Computed values

Q: What does r2SCAN+rVV10 give for Zn2GaO3(NO3) in P21/c?
A: The unit cell volume is 456.4 Å³ and the number of formula units Z is 4.

Task: estimate the optB88-vdW result for PtSSe in P-6m2, No. 187.
Answer: unit cell volume 121.4 Å³ and number of formula units Z 2

Q: What does PBEsol give for GaMg2SbN4 in Pmc21, No. 26?
A: The unit cell volume (16 atoms) is 207.5 Å³ and the volume per atom is 12.97 Å³.

Q: What does PBEsol give for Sn3ZnPt4Ce2 in P-4m2, No. 115?
A: The unit cell volume (Z = 1) is 209.1 Å³.

Task: estimate the rVV10 result for C56H62Sn2 in P-1, No. 2.
Answer: unit cell volume (Z = 1) 1118 Å³

Task: estimate the HSE06 result for BiYC3N6 in R3c, No. 161.
Answer: unit cell volume (hexagonal axes) 1118 Å³, number of atoms in the cell 66 and volume per atom 16.94 Å³

Q: What does LDA give for RuS2 in P-3m1?
A: The unit cell volume is 46.67 Å³, the number of formula units Z is 1 and the volume per atom is 15.56 Å³.

Q: What does PBEsol give for GaInNAs in R3m, No. 160?
A: The unit cell volume (hexagonal axes) is 225.9 Å³ and the number of atoms in the cell is 12.

Q: What does PBE give for LiBaAs in P63/mmc?
A: The unit cell volume is 164.9 Å³, the number of formula units Z is 2 and the volume per atom is 27.48 Å³.

Q: What does PBEsol give for Rh2MnZr in P4/mmm, No. 123?
A: The unit cell volume is 60.67 Å³ and the number of atoms in the cell is 4.

Task: estimate the PBEsol result for 2H-NbLiS2.
Answer: unit cell volume 122.8 Å³ and number of formula units Z 2

Task: estimate the PBE result for LiB2O3F in P21.
Answer: unit cell volume (Z = 2) 117.3 Å³

Q: What does PBEsol give for Zn2MgTe3 in P3m1, No. 156?
A: The unit cell volume (Z = 2) is 356.5 Å³.

Q: What does r²SCAN give for MgCrO2 in P4/mmm (remark: not the ground state)?
A: The unit cell volume is 39.69 Å³ and the number of formula units Z is 1.

Q: What does PBEsol give for AgSrSCl in P4/nmm, No. 129?
A: The unit cell volume is 176.0 Å³ and the number of atoms in the cell is 8.

Task: estimate the HSE06 result for Cd20PdSe21 in C2/m.
Answer: unit cell volume (Z = 2) 1938 Å³